Simulation summary

According to r2SCAN+rVV10, Cl7 Ge2 Li3 (P1, triclinic) has a conventional cell volume (12 atoms) of 252.0 Å³.